Computed values

Task: estimate the r2SCAN+U result for TlCdVF6 (Imma).
Answer: size of the V NMR quadrupolar coupling CQ 9.43 MHz and highest V NQR frequency 2.02 MHz

Task: estimate the r2SCAN meta-GGA result for MgZr5Sb3 (P63/mcm).
Answer: size of the Sb NMR quadrupolar coupling CQ 43.4 MHz and highest Sb NQR frequency 12.5 MHz

Task: estimate the r2SCAN meta-GGA result for Ti2Mn2Ir2GaSi (P-4m2, No. 115).
Answer: size of the Ga NMR quadrupolar coupling CQ 3.87 MHz, highest Ga NQR frequency 1.95 MHz, Vzz(Si) 0.17 ×10²¹ V/m² and Si-site field-gradient asymmetry parameter 0.42

Q: What does r2SCAN meta-GGA give for LaCu4Zn8 (I4/mmm)?
A: The size of the Cu NMR quadrupolar coupling CQ is 10.2 MHz and the highest Cu NQR frequency is 5.36 MHz.

Q: What does r2SCAN meta-GGA give for BaIn2ZrF8 (P2/m, No. 10)?
A: The size of the In NMR quadrupolar coupling CQ is 117 MHz, the highest In NQR frequency is 19.4 MHz, the Vzz(Zr) is 14.3 ×10²¹ V/m², the Zr-site field-gradient asymmetry parameter is 0.30, the size of the Zr NMR quadrupolar coupling CQ is 60.9 MHz and the highest Zr NQR frequency is 18.0 MHz.

Q: What does r2SCAN meta-GGA give for Ti4Nb3Bi (P4/mmm, No. 123)?
A: The size of the Bi NMR quadrupolar coupling CQ is 3.61 MHz and the highest Bi NQR frequency is 0.601 MHz.

Task: estimate the r2SCAN+rVV10 result for ThI2Cl2 (C2/m, No. 12).
Answer: size of the Cl NMR quadrupolar coupling CQ 8.82 MHz and highest Cl NQR frequency 4.50 MHz

Q: What does r2SCAN meta-GGA give for Cr2Rh6Pd (C2/m, No. 12)?
A: The size of the Pd NMR quadrupolar coupling CQ is 57.8 MHz and the highest Pd NQR frequency is 16.6 MHz.

Task: estimate the r2SCAN meta-GGA result for Hf3Mn2In3 (P-62m).
Answer: size of the Mn NMR quadrupolar coupling CQ 2.30 MHz, highest Mn NQR frequency 0.689 MHz, Vzz(In) -10.5 ×10²¹ V/m², In-site field-gradient asymmetry parameter 0.50, size of the In NMR quadrupolar coupling CQ 195 MHz and highest In NQR frequency 31.9 MHz

Q: What does r2SCAN meta-GGA give for BiGa2SbO8 (Cmmm, No. 65)?
A: The size of the Ga NMR quadrupolar coupling CQ is 13.7 MHz, the highest Ga NQR frequency is 6.91 MHz, the Vzz(Sb) is -7.61 ×10²¹ V/m², the Sb-site field-gradient asymmetry parameter is 0.96, the size of the Sb NMR quadrupolar coupling CQ is 99.9 MHz and the highest Sb NQR frequency is 26.6 MHz.

Q: What does r2SCAN meta-GGA give for LiGaAs2O7 (C2, No. 5)?
A: The size of the Ga NMR quadrupolar coupling CQ is 6.59 MHz, the highest Ga NQR frequency is 3.31 MHz, the Vzz(As) is 11.8 ×10²¹ V/m², the As-site field-gradient asymmetry parameter is 0.18, the size of the As NMR quadrupolar coupling CQ is 89.1 MHz and the highest As NQR frequency is 44.8 MHz.

Task: estimate the r2SCAN+U+rVV10 result for RbMnBrCl2 (R-3m, No. 166).
Answer: size of the Cl NMR quadrupolar coupling CQ 10.6 MHz and highest Cl NQR frequency 5.65 MHz

Task: estimate the r2SCAN meta-GGA result for Cu8Zn2Al (C2/m, No. 12).
Answer: size of the Al NMR quadrupolar coupling CQ 0.976 MHz and highest Al NQR frequency 0.290 MHz

Task: estimate the r2SCAN meta-GGA result for Cu2CdSiSe2S2 (Fmm2).
Answer: size of the S NMR quadrupolar coupling CQ 16.0 MHz and highest S NQR frequency 8.01 MHz

Q: What does r2SCAN meta-GGA give for Sc2Ru5GeB2 (P4/mbm, No. 127)?
A: The size of the Ge NMR quadrupolar coupling CQ is 36.7 MHz, the highest Ge NQR frequency is 6.11 MHz, the Vzz(B) is -0.08 ×10²¹ V/m², the B-site field-gradient asymmetry parameter is 0.85, the size of the B NMR quadrupolar coupling CQ is 0.080 MHz and the highest B NQR frequency is 0.044 MHz.

Task: estimate the r2SCAN+U result for KCrP4O12 (C2/m, No. 12).
Answer: size of the Cr NMR quadrupolar coupling CQ 5.91 MHz and highest Cr NQR frequency 3.31 MHz

Q: What does r2SCAN meta-GGA give for TmCo3B2 (P6/mmm, No. 191)?
A: The size of the B NMR quadrupolar coupling CQ is 0.252 MHz and the highest B NQR frequency is 0.126 MHz.

Task: estimate the r2SCAN meta-GGA result for Mo2NiRh9 (P-1, No. 2).
Answer: size of the Ni NMR quadrupolar coupling CQ 7.74 MHz and highest Ni NQR frequency 4.17 MHz

Task: estimate the r2SCAN meta-GGA result for DyBi2O4Cl (P4/mmm).
Answer: size of the O NMR quadrupolar coupling CQ 4.05 MHz and highest O NQR frequency 1.08 MHz

Task: estimate the r2SCAN+rVV10 result for Na3InU3Se8 (R-3m, No. 166).
Answer: size of the In NMR quadrupolar coupling CQ 16.7 MHz and highest In NQR frequency 2.79 MHz

Task: estimate the r2SCAN+rVV10 result for Rb2PdBr2Cl2 (Cmmm, No. 65).
Answer: size of the Br NMR quadrupolar coupling CQ 282 MHz, highest Br NQR frequency 141 MHz, Vzz(Cl) 17.4 ×10²¹ V/m², Cl-site field-gradient asymmetry parameter 0.18, size of the Cl NMR quadrupolar coupling CQ 34.4 MHz and highest Cl NQR frequency 17.3 MHz

Task: estimate the r2SCAN meta-GGA result for Ti2MnNiPt2Ga2 (P-4m2, No. 115).
Answer: size of the Mn NMR quadrupolar coupling CQ 7.65 MHz, highest Mn NQR frequency 2.29 MHz, Vzz(Ni) -1.15 ×10²¹ V/m², Ni-site field-gradient asymmetry parameter 0.34, size of the Ni NMR quadrupolar coupling CQ 4.49 MHz and highest Ni NQR frequency 2.29 MHz

Task: estimate the r2SCAN meta-GGA result for LaZnAs2 (P4/nmm, No. 129).
Answer: size of the Zn NMR quadrupolar coupling CQ 3.58 MHz and highest Zn NQR frequency 1.07 MHz

Q: What does r2SCAN meta-GGA give for V2MnIr2CuAl2 (P-4m2)?
A: The size of the Cu NMR quadrupolar coupling CQ is 2.99 MHz, the highest Cu NQR frequency is 1.49 MHz, the Vzz(Al) is 0.63 ×10²¹ V/m², the Al-site field-gradient asymmetry parameter is 0.90, the size of the Al NMR quadrupolar coupling CQ is 2.25 MHz and the highest Al NQR frequency is 0.605 MHz.